First-principles data

Compound, Space group, Case, Method, Remark, Result
rhombohedral K1 S2 Y1, "R-3m, no. 166", "+2% biaxial strain in the (11-20) plane, other dimensions held", DFT (PBEsol), -, "energy relative to the unstrained cell 6.636 meV/atom; mean in-plane stress, positive in tension 2.025 GPa"
hexagonal Fe1 Sb1 V1, "P63/mmc, no. 194", -1.5% uniaxial strain along [1-100], SevenNet-0 (machine-learned potential), "doubtful: the cells may differ in a second way, such as a distortion that only some of them made, so their differences needn't come from the stated change", "energy relative to the unstrained cell -4.171 meV/atom; uniaxial stress, positive in tension 3.433 GPa"
monoclinic iron chromium sulfide, "C2/m, no. 12", "-2.4% biaxial strain in the (001) plane, other dimensions held", SevenNet-0 (machine-learned potential), -, "energy relative to the unstrained cell 7.465 meV/atom; mean in-plane stress, positive in tension -4.044 GPa"
rhombohedral O9 Se4, "R-3, no. 148", -3% biaxial strain in the (0001) plane, r2SCAN+D3(BJ), doubtful, energy relative to the unstrained cell 8.809 meV/atom
tetragonal In3 N7 Sc4, "I4/mmm, no. 139", +0.5% biaxial strain in the (001) plane, PET-MAD-S 1.6 (machine-learned potential), -, "energy relative to the unstrained cell 0.628 meV/atom; mean in-plane stress, positive in tension 1.673 GPa"
Ga2AlPAs2, Imm2, "-3% biaxial strain in the (010) plane, other dimensions held", GFN1-xTB (tight binding), -, "energy relative to the unstrained cell 20.77 meV/atom; mean in-plane stress, positive in tension -5.235 GPa"
27H-SiC, P3m1, +0.5% biaxial strain in the (0001) plane, Tersoff (force field), -, "energy relative to the unstrained cell 0.901 meV/atom; mean in-plane stress, positive in tension 2.928 GPa"
rhombohedral Al2 As5 B1 Ga2, "R3m, no. 160", +1% biaxial strain in the (10-10) plane, r2SCAN meta-GGA, -, "energy relative to the unstrained cell 2.227 meV/atom; mean in-plane stress, positive in tension 1.673 GPa"
hexagonal Ir1 Na1 Te2, "P63/mmc, no. 194", +1.5% biaxial strain in the (0001) plane, r2SCAN meta-GGA, -, "energy relative to the unstrained cell 4.876 meV/atom; mean in-plane stress, positive in tension 1.972 GPa"
rhombohedral Ni3 Pd1 Sc4, "R-3m, no. 166", -1% biaxial strain in the (0001) plane, MACE-MPA-0 (machine-learned potential), -, "energy relative to the unstrained cell 1.646 meV/atom; mean in-plane stress, positive in tension -1.600 GPa"
trigonal Al5 In1 N6, "P3m1, no. 156", -3% biaxial strain in the (0001) plane, r2SCAN meta-GGA, doubtful, energy relative to the unstrained cell 29.35 meV/atom
tetragonal Cu1 Pt1 Zr4, "I422, no. 97", "+2% biaxial strain in the (100) plane, other dimensions held", MACE-MPA-0 (machine-learned potential), -, "energy relative to the unstrained cell 12.01 meV/atom; mean in-plane stress, positive in tension 4.569 GPa"
monoclinic K2 Li2 O4 Th1, "C2/m, no. 12", "-2.25% biaxial strain in the (001) plane, other dimensions held", r2SCAN meta-GGA, -, "energy relative to the unstrained cell 7.619 meV/atom; mean in-plane stress, positive in tension -3.584 GPa"
hexagonal ordered Si0.5Ge0.5, "P-6m2, no. 187", -1.5% biaxial strain in the (10-10) plane, DFT (PBEsol), -, "energy relative to the unstrained cell 5.785 meV/atom; mean in-plane stress, positive in tension -2.915 GPa"
rhombohedral C4 Ni1 S8 Ta8, "R-3m, no. 166", +1% biaxial strain in the (0001) plane, r2SCAN meta-GGA, doubtful, "energy relative to the unstrained cell 3.066 meV/atom; mean in-plane stress, positive in tension 3.314 GPa"
inverse perovskite Sr3SnO, -, "+1.6% uniaxial strain along [001], other dimensions held", PBEsol+D3, -, "energy relative to the unstrained cell 2.158 meV/atom; uniaxial stress, positive in tension 1.620 GPa"
hexagonal-diamond Ge, P63/mmc, +3% biaxial strain in the (11-20) plane, PET-OMAD-S (machine-learned potential), -, "energy relative to the unstrained cell 16.45 meV/atom; mean in-plane stress, positive in tension 3.750 GPa"
rhombohedral Ge1 I1 La1 Zn1, "R-3m, no. 166", +1.2% biaxial strain in the (0001) plane, PET-OMat-S+D3(BJ) (machine-learned potential), -, "energy relative to the unstrained cell 2.326 meV/atom; mean in-plane stress, positive in tension 1.070 GPa"
beta-cristobalite silicon dioxide, "I-42d, no. 122", "+4.5% biaxial strain in the (110) plane, other dimensions held", DFT (PBEsol), -, "energy relative to the unstrained cell 15.52 meV/atom; mean in-plane stress, positive in tension 3.476 GPa"
monoclinic Ag5 Ba2 La1 S1 Se5, "Cm, no. 8", +1% biaxial strain in the (010) plane, r2SCAN meta-GGA, -, "energy relative to the unstrained cell 1.353 meV/atom; mean in-plane stress, positive in tension 0.818 GPa"
orthorhombic Al2 Ir3 Mn3 Ta3 Tl1, "Imm2, no. 44", -1.5% biaxial strain in the (001) plane, r2SCAN meta-GGA, -, "energy relative to the unstrained cell 8.207 meV/atom; mean in-plane stress, positive in tension -6.023 GPa"
Ti3HfC4, Cmmm, -3% biaxial strain in the (001) plane, GFN1-xTB (tight binding), -, "energy relative to the unstrained cell 27.89 meV/atom; mean in-plane stress, positive in tension -15.07 GPa"
monoclinic dibarium trisilicate, "P21, no. 4", -1.5% biaxial strain in the (001) plane, PET-OMAD-S (machine-learned potential), -, "energy relative to the unstrained cell 2.190 meV/atom; mean in-plane stress, positive in tension -1.522 GPa"
V5Pd, P4/mmm, -0.8% biaxial strain in the (001) plane, MEAM (force field), -, "energy relative to the unstrained cell 1.465 meV/atom; mean in-plane stress, positive in tension -2.098 GPa"